{"formula": "KMnO2", "sg": "P21/m", "xc": "r²SCAN+U", "average Bader charge of K [e]": 0.83, "average Bader charge of Mn [e]": 1.72, "average Bader charge of O [e]": -1.28}
{"formula": "Al2 Na7 Sb5", "sg": "No. 11", "xc": "r²SCAN+rVV10", "elastic stiffness C11 [GPa]": 48.7, "elastic stiffness C12 [GPa]": 17.1, "elastic stiffness C13 [GPa]": 21.2, "elastic stiffness C22 [GPa]": 60.9, "elastic stiffness C23 [GPa]": 11.6, "elastic stiffness C33 [GPa]": 58.8}
{"formula": "F6 Y1 Zr1", "sg": "No. 225", "case": "on the lattice of ScZrF6", "xc": "r²SCAN", "density of states within about 0.2 eV of the Fermi energy [states/eV per atom]": 0.721}
{"formula": "B7 Co1 Sc3", "sg": "No. 63", "xc": "r²SCAN", "R(450 nm) [%]": 45, "R(550 nm) [%]": 42, "R(633 nm) [%]": 42, "R(650 nm) [%]": 42}
{"formula": "ZnSbF5", "sg": "Cc", "xc": "r²SCAN", "elastic stiffness C11 [GPa]": 39.9, "elastic stiffness C12 [GPa]": 1.5, "elastic stiffness C13 [GPa]": 12.8, "elastic stiffness C22 [GPa]": 40.6, "elastic stiffness C23 [GPa]": 12.6, "elastic stiffness C33 [GPa]": 35.8}
{"formula": "Ge3 Mg2 O8", "sg": "No. 12", "case": "free carriers (electrons)", "xc": "HSE06 + spin-orbit coupling", "Seebeck coefficient at 900 K and a carrier concentration of 1e+18 cm⁻³ [μV/K]": -502, "Seebeck coefficient at 900 K and a carrier concentration of 1e+19 cm⁻³ [μV/K]": -306, "Seebeck coefficient at 900 K and a carrier concentration of 1e+20 cm⁻³ [μV/K]": -130}
{"formula": "Ir1 Nb1 P1", "sg": "No. 189", "xc": "r²SCAN", "ρλ along the worst axis [×10⁻¹⁶ Ω m²]": 33.4}
{"formula": "Ba2 F18 Ni7", "sg": "No. 2", "xc": "r²SCAN+U", "elastic stiffness C44 [GPa]": 43.3, "elastic stiffness C55 [GPa]": 38.7, "elastic stiffness C66 [GPa]": 41.0, "elastic stiffness C14 [GPa]": 3.4, "elastic stiffness C15 [GPa]": -10.3, "elastic stiffness C16 [GPa]": -0.3}